Simulation summary

compound & space group & case & method & remark & result \\
\hline
GaAl6BN8 & F-43m & - & HSE06 & - & computed smallest direct gap 4.497 eV \\
In2BiS & R-3m & - & r2SCAN+D4 & doubtful & mean Fermi velocity 8.390 10⁵ m/s \\
Cs3CuCl5 & Ibam & - & r2SCAN+rVV10 & - & elastic constant (C44) 11.3 GPa; elastic constant (C55) 9.7 GPa; elastic constant (C66) 8.8 GPa \\
CaPdSeO6 & P312 & - & r²SCAN & - & electronic permittivity 4.93; ionic permittivity 5.46; refractive index 2.22; birefringence 0.584; reflectance below the gap 0.144; electronic polarisability 14.7 Å³ per formula unit \\
Hf4MnIn3 & P4/mmm & - & r²SCAN & - & electrons per atom (filled shells, Hf 5d) 3.1; band centre from the Fermi level (filled shells, Hf 5d) -1.81 eV; electrons per atom (filled shells, Mn 3d) 5.5; band centre from the Fermi level (filled shells, Mn 3d) -2.70 eV; electrons per atom (filled shells, In 5s) 1.0; band centre from the Fermi level (filled shells, In 5s) -6.32 eV \\
HgCrF6 & R-3 & - & PBEsol & - & net moment 0.25 μB per atom \\
Ba2SrO3 & P-3m1 & - & r2SCAN shifted to the HSE06 gap & - & refractive index at long wavelengths 1.90; electronic permittivity 3.60; refractive index at 589 nm 1.94; birefringence at long wavelengths 0.001; birefringence at 589 nm 0.002; Abbe number 29 \\
CuAgZn6 & Pmm2 & - & r²SCAN & - & states at the Fermi level 0.21 per eV per atom \\
Ag2CdSiSe4 & I-42m & - & r2SCAN and r2SCAN+rVV10 & - & largest Pockels coefficient 2.96 pm/V; largest n3r 57.2 pm/V; largest n3r over the permittivity along the field 5.93 pm/V \\
ordered HgSe0.5S0.5 & I-42d & - & r2SCAN+rVV10 & - & colour CIELAB (L*) 62; colour CIELAB (a*) -2; colour CIELAB (b*) -3; colour CIELAB (C*) 3 \\
Fm-3m ZrN(100) on Pm-3m CsPbCl3(100) & - & - & r2SCAN+rVV10 & - & shortest distance across 2.59 Å \\
LaTa3O9 & C2/m & Cl incorporated on the O sublattice, site 4i at 0.32 0 0.0 & HSE06 & - & transition level above valence band (+1/0) 3.79 eV; transition level below conduction band (+1/0) 0.00 eV \\
Pd2PtZn3 & P4/mmm & - & r²SCAN & - & plasma frequency 7.31 eV; rms Fermi velocity 12.4 ×10⁵ m/s; resistivity times mean free path 11.6 ×10⁻¹⁶ Ω m²; lowest plasma frequency 6.53 eV; highest plasma frequency 8.66 eV; resistivity times mean free path along best axis 8.48 ×10⁻¹⁶ Ω m² \\
FeSi2 & P4/mmm & - & LDA & - & lowest optical phonon at the zone centre (negative if imaginary) 232.6 cm⁻¹ \\
Ta2Ni9Sn & P4/mmm & recoil-free γ-ray resonance absorption by tin-119 & r²SCAN & - & isomer shift against CaSnO3 or SnO2 (Sn) 1.31 mm/s; quadrupole splitting (Sn) -0.05 mm/s; field gradient Vzz (Sn) 0.59 ×10²¹ V/m²; field gradient's asymmetry (Sn) 0.00 \\
ZnBeS2 & Cm & at 600 K & r²SCAN & - & lattice thermal conductivity 8.3 W/(m K); isotopically pure lattice thermal conductivity 8.5 W/(m K); lattice thermal conductivity in 100 nm grains 4.5 W/(m K); lattice thermal diffusivity 3.6 mm²/s; isochoric heat capacity 2.33 MJ/(m³ K); heat capacity weighted anharmonic linewidth percent of frequency 1.8 \\